- Ca2PtAu [Fm-3m]: DFT (r2SCAN) ΔEf -0.89 eV per atom